Simulation summary

Within r²SCAN, MgPt6Al8 (space group R-3) is found to have an enthalpy of formation of -1.1 eV atom⁻¹.
Within LDA, MgCdC3 (space group P2/m) (1 + 1 superlattice) is found to have an enthalpy of formation of 0.7 eV atom⁻¹.
KPdU2S4 (space group Cmcm) was studied in r²SCAN, where its enthalpy of formation equals -1.6 eV atom⁻¹.
Within HSE, MgK2ZnH6 (space group Fm-3m) is found to have an enthalpy of formation of -0.2 eV atom⁻¹.
Zr6RuIr5 (space group P2/m) was studied in r²SCAN, where its enthalpy of formation equals -0.9 eV atom⁻¹.
Rh3Au (space group Cmmm) was studied in LAK (remark: doubtful: it includes the strain energy of another functional's geometry), where its enthalpy of formation equals 0.2 eV atom⁻¹.
CaMg3Ga2 (space group Immm) was studied in r²SCAN, where its enthalpy of formation equals -0.3 eV atom⁻¹.
Within r2SCAN+rVV10, RbBr2F (space group P4/mmm) is found to have an enthalpy of formation of -1.5 eV atom⁻¹.